- Cs2Cu2HfSe4 (space group C2, No. 5): MACE-MPA-0+D3(BJ) (machine-learned potential) cell volume 1014 Å³, number of formula units Z 4
- RbKIn2Br4 (space group P2/m): r²SCAN+rVV10 unit cell volume 293.3 Å³, number of formula units Z 1
- SnSi2O6 (space group C2): PBE+D3 unit cell volume 250.2 Å³, number of atoms in the cell 18
- MgNiFe4O8 (space group R3m, No. 160): rigid-ion Morse (force field) (remark: not the ground state) unit-cell volume (hexagonal axes, Z = 3) 425.4 Å³
- MgScIrSi (space group F-43m): MS0 unit-cell volume 246.0 Å³, number of atoms in the cell 16
- Y3GaSe2 (space group Immm, No. 71): r2SCAN meta-GGA volume of the conventional unit cell 295.8 Å³, number of formula units Z 2
- PbSnZn2Te4 (space group P3m1, No. 156): r2SCAN meta-GGA unit cell volume 288.8 Å³, number of atoms in the cell 8, volume per atom 36.10 Å³
- SnS2 (tin disulfide) (space group R-3m, No. 166): r²SCAN+rVV10 unit cell volume (hexagonal axes, 9 atoms) 209.7 Å³
- Ba3CrMn2O9 (space group R3m, No. 160): PBE+U unit cell volume (hexagonal axes) 608.0 Å³, number of formula units Z 3, volume per atom 13.51 Å³
- K4Ag2NbVS8 (space group F222, No. 22): DFT (PBE) volume of the unit cell (Z = 4) 1802 Å³
- FeB-type thorium monosilicide: DFT (PBEsol) unit cell volume (Z = 4) 188.6 Å³
- CsAgF3 (space group I4/mcm): DFT (PBEsol) cell volume 344.6 Å³, number of formula units Z 4
- Cu2ZnGeS2Te2 (space group C2, No. 5): DFT (PBEsol) unit-cell volume 353.1 Å³, number of atoms in the cell 16, volume per atom 22.07 Å³
- ScHfIr6 (space group P4/mmm): r2SCAN meta-GGA unit-cell volume 121.4 Å³, number of formula units Z 1, volume per atom 15.18 Å³
- C2HgN2 (space group I-42d, No. 122): r²SCAN+D3(BJ) volume of the unit cell (40 atoms) 794.6 Å³
- C40 tantalum disilicide: vdW-DF-cx conventional cell volume 130.0 Å³, number of formula units Z 3